Calculated properties

## Na₂ZnP₂O₇ (sodium zinc pyrophosphate) (space group P4₂/mnm)
r2SCAN meta-GGA results
r2SCAN band gap without spin-orbit coupling: 4.86 eV

## Fr2AgScCl6 (space group Fm-3m)
r2SCAN meta-GGA results
r2SCAN band gap without spin-orbit coupling: 3.63 eV

## Sr3LaBi3 (space group P213)
r2SCAN meta-GGA results
r2SCAN band gap without spin-orbit coupling: 0.98 eV

## Ca₃N₂ (calcium nitride) (space group P3̄m1)
r2SCAN meta-GGA results
r2SCAN band gap without spin-orbit coupling: 2.23 eV
lab value: Ca3N2 (α, anti-bixbyite, Ia-3): band gap = 1.55 eV

## AgVO₂(SeO₃) (space group Pbcm)
r2SCAN meta-GGA results
r2SCAN band gap without spin-orbit coupling: 0.75 eV

## La3CoGa2O9 (space group P-3m1)
r2SCAN meta-GGA results
r2SCAN band gap without spin-orbit coupling: 1.82 eV

## BaPb2IF5 (space group P4/nmm)
r2SCAN meta-GGA results
r2SCAN band gap without spin-orbit coupling: 3.42 eV

## La4Cu4O4SeS3 (space group P4mm)
r2SCAN meta-GGA results
r2SCAN band gap without spin-orbit coupling: 1.91 eV

## MoSeS₃Cl (space group P1̄)
r2SCAN meta-GGA results
r2SCAN band gap without spin-orbit coupling: 1.65 eV